Q: What does r2SCAN give for monoclinic Hf3In2S6 [C2/m]?
A: The energy above hull is 54 meV/atom, the cohesive energy is 5.20 eV/atom, the states at Fermi level is 0.33 per eV per atom, the unenhanced Sommerfeld coefficient is 8.6 mJ/(mol K²), the density is 5.71 g/cm³ and the formation energy with spin-orbit coupling is -1.418 eV/atom.

Q: What does r²SCAN+U give for Rb2Cu3CoF12 [C2/m]?
A: The energy above hull is 0.0 meV/atom, the states at Fermi level is 0.07 per eV per atom, the unenhanced Sommerfeld coefficient is 2.9 mJ/(mol K²) and the density is 4.09 g/cm³.

Task: estimate the PBEsol+DMFT result for tetragonal Ti2Hf2O [P4/mmm].
Answer: electronic heat capacity coefficient γ 9.860 mJ/(mol K²)

Q: What does r2SCAN give for tetragonal Ir2NpB2C [I4/mmm]?
A: The energy above hull is 0.0 meV/atom, the cohesive energy is 7.03 eV/atom, the states at Fermi level is 0.37 per eV per atom, the unenhanced Sommerfeld coefficient is 5.28 mJ/(mol K²), the density is 14.34 g/cm³ and the formation energy with spin-orbit coupling is -0.573 eV/atom.

Task: estimate the PBEsol+DMFT result for Pt5NiGeSi2 [I-4m2].
Answer: electronic heat capacity coefficient γ 6.876 mJ/(mol K²)

Q: What does r²SCAN, harmonic, at constant volume give for Y2Hf3N6 [C2/m]?
A: The harmonic heat capacity at 298 K by r2SCAN is 214 J/(mol K).

Q: What does r2SCAN give for CuZnS2 [R3m]?
A: The energy above hull is 47 meV/atom, the cohesive energy is 3.41 eV/atom, the states at Fermi level is 0.46 per eV per atom, the unenhanced Sommerfeld coefficient is 4.36 mJ/(mol K²) and the density is 4.36 g/cm³.

Q: What does PBEsol+DMFT give for Hg2WMoN4 [P-6m2]?
A: The electronic heat capacity coefficient γ is 6.792 mJ/(mol K²).

Task: estimate the harmonic phonons (r²SCAN, with PBEsol+U's Born charges) result for orthorhombic Ta2RuO7F [Cmmm].
Answer: ratio of the lowest phonon gap's upper edge to its lower (1 if there is no gap) by r2SCAN 1, zero-point energy by r2SCAN 70.3 meV per atom, vibrational entropy at 298 K by r2SCAN 204 J/(mol K) and harmonic heat capacity at 298 K by r2SCAN 205 J/(mol K)

Task: estimate the r2SCAN result for pirquitasite (SnZnAg2S4) [I-4].
Answer: vibrational entropy (50 K) 55.2 J/(mol K), vibrational entropy (100 K) 120.8 J/(mol K), vibrational entropy (200 K) 222.4 J/(mol K), vibrational entropy (298 K) 292.8 J/(mol K), vibrational entropy (600 K) 426.4 J/(mol K) and vibrational entropy (1000 K) 527.2 J/(mol K)

Q: What does r2SCAN give for orthorhombic Ga3Pd5 [Cmmm]?
A: The energy above hull is 29 meV/atom, the cohesive energy is 4.25 eV/atom, the states at Fermi level is 0.34 per eV per atom, the unenhanced Sommerfeld coefficient is 6.40 mJ/(mol K²) and the density is 10.56 g/cm³.

Task: estimate the r2SCAN result for Hf2ZrPd4P4 [Pm].
Answer: energy above hull 12 meV/atom, cohesive energy 5.42 eV/atom, states at Fermi level 0.10 per eV per atom, unenhanced Sommerfeld coefficient 2.5 mJ/(mol K²), density 9.03 g/cm³ and formation energy with spin-orbit coupling -1.020 eV/atom